Calculated properties

According to r²SCAN, tarbuttite (Zn2PO5H) has an average on-site force constant of Zn of 163 N/m, an average on-site force constant of H of 274 N/m, an average on-site force constant of P of 992 N/m and an average on-site force constant of O of 352 N/m.

According to r²SCAN, rhombohedral SrZr4As6O24 (R-3, no. 148) has an average on-site force constant of Sr of 79 N/m, an average on-site force constant of Zr of 378 N/m, an average on-site force constant of As of 813 N/m and an average on-site force constant of O of 277 N/m.

At the r2SCAN+rVV10 level, cubic K3AsS3 (P2_13, no. 198) shows an average on-site force constant of K of 35 N/m, an average on-site force constant of As of 189 N/m and an average on-site force constant of S of 91 N/m.

At the r²SCAN level, AlScO3 perovskite (Pnma, no. 62) shows an average on-site force constant of Sc of 254 N/m, an average on-site force constant of Al of 331 N/m and an average on-site force constant of O of 248 N/m.

At the r²SCAN level, trigonal SnPdF6 (P-31c, no. 163) shows an average on-site force constant of Pd of 215 N/m, an average on-site force constant of Sn of 538 N/m and an average on-site force constant of F of 134 N/m.

At the r²SCAN level, cristobalite-type BPO4 (I-4, no. 82) shows an average on-site force constant of B of 498 N/m, an average on-site force constant of P of 1085 N/m and an average on-site force constant of O of 453 N/m.

According to r2SCAN+rVV10, monoclinic Al2Rb2Sb3 (C2/m, no. 12) has an average on-site force constant of Rb of 30 N/m, an average on-site force constant of Al of 94 N/m and an average on-site force constant of Sb of 93 N/m.

According to r2SCAN+U, triclinic Fe10O11 (P-1, no. 2) has an average on-site force constant of Fe of 163 N/m and an average on-site force constant of O of 151 N/m.

According to r2SCAN+U, orthorhombic SnCoZnO4 (Imma, no. 74) has an average on-site force constant of Zn of 145 N/m, an average on-site force constant of Co of 193 N/m, an average on-site force constant of Sn of 434 N/m and an average on-site force constant of O of 206 N/m.

According to r²SCAN, Sn2P2S6 (P21/c) has an average on-site force constant of Sn of 53 N/m, an average on-site force constant of P of 367 N/m and an average on-site force constant of S of 138 N/m.

According to r2SCAN+rVV10, monoclinic SnTeSe (C2/m, no. 12) has an average on-site force constant of Sn of 117 N/m, an average on-site force constant of Te of 83 N/m and an average on-site force constant of Se of 88 N/m.

According to r2SCAN+U, MnGaIrO6 (C2/c) has an average on-site force constant of Mn of 226 N/m, an average on-site force constant of Ga of 253 N/m, an average on-site force constant of Ir of 732 N/m and an average on-site force constant of O of 227 N/m.